## tetragonal Ca$_2$Ni$_4$Ga$_3$Sn (P-4m2, #115)
DFT-r2SCAN results
ρλ figure of merit along the worst transport axis: 25.7 ×10⁻¹⁶ Ω m²